Crystal  Space group  Method  Mean phonon frequency (Bi) [cm-1]  Mean phonon frequency (Se) [cm-1]
bismuth(III) selenide  P2₁/m  r2SCAN+rVV10  74  120